[r2SCAN+rVV10] monoclinic RuFeP4 in No. 10, (001) in-plane biaxial strain of +1%: electron band mass = 1.15 mₑ
[TASK] orthorhombic CaMg2Se3 in No. 71 (remark: doubtful): electron band mass = 0.42 mₑ
[r2SCAN] NaC2N3 in P21/c: electron band mass = 8.60 mₑ
[r2SCAN] Li2BeCl4 in Pnma: electron band mass = 0.51 mₑ